Calculated properties

| Crystal | Symmetry | Method | Calculated E_g^dir [eV] | measured |
|---|---|---|---|---|
| AgAlS2 | R-3m | HSEsol | 3.087 | AgAlS2 (chalcopyrite, I-42d): band gap = 3.13 eV |